DFT results

Task: estimate the DFT (PBEsol) result for a neutral Zn vacancy in ScCo4Zn [#216] (supercell size: 24 atoms, reference: pure elements).
Answer: E_form 2.45 eV

Task: estimate the r2SCAN with HSE06 band edges result for the MgCu2/6H-SiC(0001) interface (remark: this method failed its lab check).
Answer: Schottky barrier height for electrons 1.40 eV and Schottky barrier height for holes 1.51 eV

Q: What does r2SCAN+rVV10 give for Cu2HgSiTe2Se2 [C2]?
A: The flatness of the Wulff construction is 1.25 and the mean surface energy of the equilibrium morphology is 0.492 J/m2.

Task: estimate the r2SCAN+U result for Na2CuScF7 [#62].
Answer: unsigned quadrupole coupling constant (QCC) of Sc 16.9 MHz and highest Sc NQR frequency 3.47 MHz